According to PET-OMat-S (machine-learned potential), Hg4SiGe3 in R3m, no. 160 (lattice parameters set to Sn4SiGe3 values) (remark: without LO-TO splitting) has a highest-frequency Γ mode without LO–TO splitting of 281 cm^-1.

According to DFT (PBEsol), MgAl4As4Se in R3m, no. 160 has an atomic volume of 23.4 Å³ per atom.

According to a learned potential, harmonic, on a structure that the potential relaxed and DFT didn't, V3Ni in Pm-3n has a lowest Γ-point optical phonon frequency from a machine-learned potential (negative if imaginary) of 157 cm^-1, a highest zone-centre mode wavenumber from an ML force field neglecting LO/TO splitting of 345 cm^-1, a lowest cell-doubling zone-boundary phonon frequency (MLIP, imaginary modes shown as negative) of 113 cm^-1, an imaginary soft-mode frequency from an ML potential (most negative value, 0 if none) of 0 cm^-1, a MLIP maximum phonon frequency of 349 cm^-1 and a mean phonon frequency ⟨ω⟩ (MLIP) of 210 cm^-1.

At the DFT (PBEsol) level, MgCd3SeTe3 in Pmm2, no. 25 (uniaxial strain ε = -2% along [010]) shows a frequency of the lowest Γ-point optical mode (negative values denote imaginary frequencies) of 30.77 cm^-1.

At the DFT (r2SCAN) level, the (11-20) surface of La3NiAlS7 in P63 (ending in La over La) shows a surface energy γ of 0.80 J/m^2.

According to DFT (r2SCAN), La2Fe2Ge2N in C2/m, no. 12 has a N quadrupolar coupling magnitude of 0.406 MHz and a N NQR frequency ν_NQR (highest line) of 0.332 MHz.

At the DFT (r2SCAN) level, CaCo2P2 in I4/mmm, no. 139 shows a frequency of the lowest Γ-point optical mode (negative values denote imaginary frequencies) of 199.1 cm^-1.

According to DFT (r2SCAN), CuTa2Te4 in Pm has a bare conduction-electron plasma energy E_p of 2.26 eV, an unscreened plasma energy (minimum over polarisation directions) of 1.54 eV, a lowest plasmon frequency of 18.31 eV, a solar absorptivity of the opaque material of 61 %, a light transmittance τ_v of a 10 nm layer of 44 % and a width of the hyperbolic frequency range of 0.00 eV.

At the DFT (r2SCAN) level, W2RuPt in P4/mmm, no. 123 (lattice parameters set to W2RuNi values) shows an elastic tensor component C33 of 716.8 GPa, an elastic tensor component C44 of 285.6 GPa, a Poisson's ratio from the Hill-averaged bulk and shear moduli of 0.287, a longitudinal sound velocity v_l (polycrystalline) of 6.168 km s⁻¹, a transverse elastic wave velocity in the polycrystal of 3.372 km s⁻¹ and a Debye temperature (elastic) of 465.0 K.

At the DFT (r2SCAN) level, FePdPt2 in P4/mmm, no. 123 shows a resistivity–mean free path product along the worst axis of 19.5 ×10⁻¹⁶ Ω m² and a transport spin polarization P_t of 11 %.

According to DFT-LDA, Na substituting for Ta in ZnTa2O6 in P42/mnm (1 in 8) (remark: doubtful: it includes the strain energy of another functional's geometry) has a substitution energy E_sub of 13.59 eV.

According to DFT (r2SCAN), Sr2Au3Zn4Sn in P-4m2, no. 115 has a L* of 87, a redness (a*) of -3, a colour coordinate b* of 1 and a CIELAB chroma C* of 3.

According to DFT (r2SCAN), MgGaSn2 in Cmmm, no. 65 has a N(E_F) of 0.41 per eV per atom.

According to GAM, Ni2AuGa in Fm-3m, no. 225 (remark: doubtful: the cell is unstable against strain in DFT) has a compression modulus of 138 GPa.

According to DFT (r2SCAN), MgIr8 in I4/mmm, no. 139 has a σ_abs/V for a small spherical nanoparticle in water at λ = 400–700 nm of 8.8 μm²/μm³ and a σ_abs/V for a small spherical nanoparticle in water at λ = 700–1350 nm of 2.3 μm²/μm³.

According to DFT (r2SCAN), Zr4Ta2Al3C3 in C2/c, no. 15 has a Ta-site V_zz of 7.75 ×10²¹ V/m², an EFG asymmetry (Ta) of 0.31, a Ta quadrupolar coupling magnitude of 594 MHz and a Ta NQR frequency ν_NQR (highest line) of 126 MHz.

At the DFT (PBEsol) level, CdZn2SeTe2 in P3m1, no. 156 (remark: without LO-TO splitting) shows a highest-frequency Γ mode without LO–TO splitting of 196 cm^-1.

According to r2SCAN with HSE06 band edges, a La-on-Sr substitution (La_{Sr}) in BaSrCu2Se2F2 in P4mm, no. 99 (remark: further charges may be stable) has an unpaired electron number in the q = +1 state of 0.00 and an unpaired electron number in the q = 0 state of 1.

According to DFT (r2SCAN), YRhCu in P-6m2 has an ε″ (interband, 0.5 eV) of 30, an ε″ (interband, 0.75 eV) of 28, an ε″ (interband, 1 eV) of 37, an ε″ (interband, 1.25 eV) of 23, an ε″ (interband, 1.5 eV) of 21 and an ε″ (interband, 2 eV) of 26.

At the DFT (r2SCAN) level, Y3FeZn in C2/m, no. 12 shows a N(E_F) of 0.73 per eV per atom.

At the DFT (r2SCAN) level, Tl4Nb2O7 in P-3m1 shows a magnetic moment of 0.00 μB/atom.

At the r2SCAN+rVV10 level, CdZnSe2 in Cm, no. 8 shows a shear modulus of 20.6 GPa, an elastic modulus of 55.5 GPa, a Poisson ratio of 0.35, a density of 5.53 g/cc, an inverse volume compressibility of 60.3 GPa and a universal elastic anisotropy (A_U) of 1.0.

According to DFT (r2SCAN), NbNi3Pd2 in Cmmm, no. 65 has a L* of 84, a redness (a*) of -2, a colour coordinate b* of 0.00 and a CIELAB chroma C* of 2.

According to r2SCAN+rVV10, C9H7AgN2 in P21, no. 4 has a ΔH_f of 0.04 eV per atom.